First-principles data

Crystal; Symmetry; Method; Result
CuFeO4Ta; P4_322, tetragonal; PBE+U; unit cell volume (28 atoms) 346.4 Å³
Pt2Si; I4/mmm; optB88-vdW; "unit cell volume 95.51 Å³; number of atoms in the cell 6"
NbPt2Zn3; P4/mmm, tetragonal; TM; "unit cell volume 87.21 Å³; number of atoms in the cell 6; volume per atom 14.54 Å³"
CaIn4Pd; Cmcm, orthorhombic; PET-MAD-S 1.6 (machine-learned potential); "unit cell volume 566.2 Å³; number of atoms in the cell 24; volume per atom 23.59 Å³"
F3Ir2K3O6; R-3c, rhombohedral; DFT-r2SCAN; "unit cell volume (hexagonal axes) 1296 Å³; number of formula units Z 6"
PtZr2; I4/mcm, tetragonal; DFT-r2SCAN; "unit cell volume 243.6 Å³; number of atoms in the cell 12"
SiTiW; Pnma, orthorhombic; r2SCAN+SOC; unit cell volume (Z = 4) 181.9 Å³
Nb4Al3; P6/mmm; DFT-PBEsol; "unit cell volume 115.2 Å³; number of formula units Z 1"
HfS4Sn; P2/m, monoclinic; r2SCAN+D3(BJ); "unit cell volume 137.3 Å³; number of atoms in the cell 6"
GaAlTe3; R32; DFT-r2SCAN; "unit cell volume (hexagonal axes) 824.6 Å³; number of formula units Z 6"
La3O; R-3c, rhombohedral; MACE-MPA-0 (machine-learned potential); "unit cell volume (hexagonal axes) 638.5 Å³; number of formula units Z 6"
C2Zr3; R-3m, rhombohedral; r2SCAN+rVV10; "unit cell volume (hexagonal axes) 234.0 Å³; number of formula units Z 3"